crystal & symmetry & system & theory & remark & result \\
\hline
BaTeSe & Imm2 & conduction electrons & HSE06 + SOC & - & maximum power factor per unit relaxation time (PF/τ) at 300 K 5.0 ×10¹⁰ W/(m K² s); maximum power factor per unit relaxation time (PF/τ) at 600 K 1.3 ×10¹⁰ W/(m K² s); maximum power factor per unit relaxation time (PF/τ) at 900 K 4.1 ×10¹⁰ W/(m K² s) \\
amorphous Te-Sb (44 at.% Sb, balance Te) & - & - & r2SCAN+rVV10 & a learned potential made the glass; this method failed its lab check; its conductivities tend to be low & κAF(600 K) 0.166 W m⁻¹ K⁻¹ \\
TaN(101̄0) [P6̄m2] on FeAs₂(101) & - & - & r2SCAN+rVV10 & this method failed a lab check: work of separation & work of separation 2.08 J m⁻² \\
amorphous Ga52Ge28Si20 oxide & - & - & r2SCAN+rVV10 & a learned potential made the glass & density 4.08 g/cm³ \\
KTl₂BiCl₆ & R3 & - & r2SCAN+rVV10 & - & energy above the convex hull 50 meV/atom; crystal binding energy relative to isolated atoms 3.04 eV per atom; density 4.49 g/cm³; formation energy with SOC -1.355 eV per atom \\
Y₂RuO₆ & P2₁/c & - & r2SCAN & - & √⟨u_a²⟩ of O at 298 K 0.089 angstrom; rms vibrational amplitude of O in the b direction at 298 K 0.085 angstrom; r.m.s. amplitude of thermal vibration of O along the c-axis at T = 298 K 0.087 angstrom \\
MoSi₂(110) contact to 1L-WSe₂ & - & - & r2SCAN+rVV10 & - & unrelaxed work of separation W_sep 0.664 J m⁻²; interface distance d 2.902 angstrom; contact work function 4.157 eV; sheet-induced vacuum level shift -0.102 eV \\
Rb₃Cr(O₂)₄ & I4̄2m & - & r2SCAN + SOC & - & orbital moment per Cr atom (M ∥ c) -0.023 Bohr magnetons; Cr orbital moment for magnetization along the a axis -0.008 Bohr magnetons \\
Y2S3 & R-3c & (0001) surface & r2SCAN & - & surface formation energy 0.45 J m⁻² \\
BaSr2ZnTe4 & P2/m & - & r2SCAN & - & formation energy -1.45 eV per atom \\
NbCrMn & Imma & - & r2SCAN & - & formation energy 0.07 eV per atom \\
Sc6AlBi2 & P-62m & - & r2SCAN & - & DOS at the Fermi level 0.69 per eV per atom \\
RuRhInSn & Pmmm & - & r2SCAN & - & imaginary part of the interband dielectric function at 0.5 eV 33; imaginary part of the interband dielectric function at 0.75 eV 28; imaginary part of the interband dielectric function at 1 eV 25; imaginary part of the interband dielectric function at 1.25 eV 21; imaginary part of the interband dielectric function at 1.5 eV 20; imaginary part of the interband dielectric function at 2 eV 18 \\
ordered Mg₀.₇₅Cd₀.₂₅Te & P4̄3m & temperature: 300 & HSE06 & - & HSE06 κph(300 K) along the crystallographic c axis from the Peierls–Boltzmann equation 7.74 W m⁻¹ K⁻¹ \\
CrB-type ThPt & - & - & r2SCAN & - & unscreened free-carrier plasma energy ħω_p 5.14 eV; smallest principal Drude plasma energy ħω_p 4.79 eV; lowest bulk plasmon energy 13.89 eV; negative of the ratio of the real to the imaginary part of the permittivity at 633 nm 0.29; solar absorptance of an opaque sample 41 %; luminous transmittance of a 10 nm thick film 34 % \\
Zn₂PN₃ & Cmc2₁ & - & optB86b-vdW & - & total magnetic moment per atom 0.00 Bohr magnetons per atom \\
Cs₂SnPo₃ & C2/m & 119Sn Mössbauer resonance & r2SCAN+rVV10 & - & tin isomer shift referenced to SnO₂ or CaSnO₃ 1.95 mm/s; Sn Mössbauer ΔEQ 0.92 mm/s; Vzz(Sn) -10.3 ×10²¹ V/m²; asymmetry parameter of the electric field gradient at Sn 0.69 \\
C7H8OS2 & Pca21 & - & r2SCAN+rVV10 shifted to the HSE06 gap & - & index of refraction along a at a wavelength of 589 nm 1.89; refractive index along the b axis at 589 nm 1.98; index of refraction for c-polarized light (589 nm) 2.02 \\
Y₄GeBiSe₂ & Imma & Imma-ordered, unlike-pair fraction 46% & r2SCAN & - & volume per atom 26.4 Å³/atom \\
La₂AgPb & Fm3̄m & - & PET-OMAD-S (machine-learned potential) & - & elastic stiffness c11 51.31 GPa; elastic stiffness c12 52.26 GPa; elastic stiffness c44 13.44 GPa \\
chalcopyrite MgGeSb₂ & - & Al_Ge & r2SCAN+rVV10 with HSE06 band edges & - & E(0/-1) - E_VBM 0.02 eV; E_CBM - E(0/-1) 0.98 eV \\
Sr₂OsH₆ & Fm3̄m & 300 K & r2SCAN & - & 50% thermal conductivity accumulation frequency at 100 nm grain size 84 cm-1; 90% thermal conductivity accumulation frequency at 100 nm grain size 132 cm-1 \\
Hf₂Ni₂Bi & P4/mbm & - & r2SCAN & - & Bi 6p electron count per atom (filled states) 3.6; mean energy of the filled bismuth 6p states measured from the Fermi level -4.20 eV \\
Rb2MnO4 & Pnma & - & r2SCAN+U & - & magnetic Curie temperature 2.0 K; magnetic ordering temperature in the mean-field approximation 3.6 K; Curie-Weiss temperature θCW 3.6 K; magnon bandwidth 5.3 meV; spin wave stiffness parameter Dsw 4.2 meV Å²; micromagnetic exchange stiffness 0.01 pJ/m \\